Computed values

S1 Te4 Zn5 (Imm2), for T = 300 K
functional: r2SCAN+rVV10
Λ_median of heat-carrying phonons: 190 nm
median v_g of heat-carrying phonons: 1.9 km s⁻¹
median τ of heat-carrying phonons: 89 ps

Cr1 F1 O1 (P21/m)
functional: r2SCAN+U
b-axis hole mass m_h,b: 7.7 m0
hole eff. mass (a direction): 19 m0

O4 Pd1 S1 (C2/c)
functional: r2SCAN+rVV10
K_0: 34 GPa

Al1 Mg14 Sn1 (Amm2)
functional: r²SCAN
ħω_p: 5.64 eV
root-mean-square Fermi velocity: 8.32 ×10⁵ m/s
product of electrical resistivity ρ and carrier mean free path λ: 13.6 ×10⁻¹⁶ Ω m²
lowest plasma frequency ω_p: 5.60 eV
largest principal plasma frequency: 5.66 eV
product of resistivity and electron mean free path along the most favourable axis: 13.3 ×10⁻¹⁶ Ω m²